DFT results

## vacancy-ordered double perovskite Cs2PdI6
r2SCAN+rVV10 results
phonon band center: 78 cm^-1
TD derived from the average phonon frequency: 150 K
width of the largest phonon bandgap: 52 cm^-1
ZPE: 14.5 meV/atom
cV(298 K): 0.195 kJ/(kg K)

## PdAlCrO6 [P42nm, #102]
r2SCAN results
phonon band center: 442 cm^-1
TD derived from the average phonon frequency: 849 K
width of the largest phonon bandgap: 24 cm^-1
ZPE: 82.3 meV/atom
cV(298 K): 0.547 kJ/(kg K)

## La2Cu2O5 [P42/m, #84]
r2SCAN results
La phonon band center: 139 cm^-1
Cu phonon band center: 209 cm^-1
O phonon band center: 375 cm^-1

## CaIrTeO6 [P-31c, #163]
r2SCAN results
Ca phonon band center: 202 cm^-1
Ir phonon band center: 197 cm^-1
Te phonon band center: 242 cm^-1
O phonon band center: 462 cm^-1

## FePO4 [Pna21, #33]
r2SCAN+U results
Fe phonon band center: 274 cm^-1
P phonon band center: 634 cm^-1
O phonon band center: 501 cm^-1

## Y2FeO5 [Pnma, #62]
r2SCAN+U results
phonon band center: 334 cm^-1
TD derived from the average phonon frequency: 640 K
width of the largest phonon bandgap: 0 cm^-1
ZPE: 62.0 meV/atom
cV(298 K): 0.504 kJ/(kg K)

## ZnTiN2 [I-42d, #122]
r2SCAN results
Zn phonon band center: 171 cm^-1
Ti phonon band center: 338 cm^-1
N phonon band center: 528 cm^-1

## thiospinel CuCr2S4
r2SCAN results
Cu phonon band center: 151 cm^-1
Cr phonon band center: 213 cm^-1
S phonon band center: 270 cm^-1

## Cu2In2SiS6 [Cc]
r2SCAN results
Cu phonon band center: 89 cm^-1
In phonon band center: 117 cm^-1
Si phonon band center: 409 cm^-1
S phonon band center: 255 cm^-1

## CrSiAsO [Pmc21, #26]
r2SCAN results
phonon band center: 301 cm^-1
TD derived from the average phonon frequency: 577 K
width of the largest phonon bandgap: 327 cm^-1
ZPE: 55.9 meV/atom
cV(298 K): 0.479 kJ/(kg K)

## AgBi5Se8 [F-43m]
r2SCAN+rVV10 results
Ag phonon band center: 67 cm^-1
Bi phonon band center: 73 cm^-1
Se phonon band center: 116 cm^-1

## K2NaGaAs2 [Ibam, #72]
r2SCAN+rVV10 results
K phonon band center: 106 cm^-1
Na phonon band center: 180 cm^-1
Ga phonon band center: 154 cm^-1
As phonon band center: 133 cm^-1